[HSE06] Cl8SrY2 (P4/mmm): calculated smallest valence-to-conduction band gap at the same k-point = 4.623 eV, reciprocal of the direction-averaged inverse hole effective mass = 1.083 m_e
[HSE06] CsF3Na2(010) (Immm), 11.4 Å thick layer: calculated smallest valence-to-conduction band gap at the same k-point = 6.745 eV
[HSE06] Sn3Si2GeN8 (Cm), at 5 GPa: calculated smallest valence-to-conduction band gap at the same k-point = 2.545 eV, reciprocal of the direction-averaged inverse hole effective mass = 0.695 m_e
[DD-RSH-CAM] SrAl4S7 (C2/c), -1% uniaxial strain along [010]: calculated smallest valence-to-conduction band gap at the same k-point = 4.778 eV
[HSE06] BiGeSbTe4, 2D sheet: calculated smallest valence-to-conduction band gap at the same k-point = 0.811 eV
[r2SCAN] MoSe8W3 (P-6m2), -2.4% biaxial strain parallel to (0001): calculated smallest valence-to-conduction band gap at the same k-point = 1.595 eV
[sX-LDA] RbHg2ScTe4 (I222), +2.25% shear strain between [010] and [100]: calculated smallest valence-to-conduction band gap at the same k-point = 1.938 eV, reciprocal of the direction-averaged inverse hole effective mass = 1.699 m_e
[CAM-B3LYP] Cd6S3SeTe2 (C2), [100], [010] shear strain component = +3.6%: calculated smallest valence-to-conduction band gap at the same k-point = 4.055 eV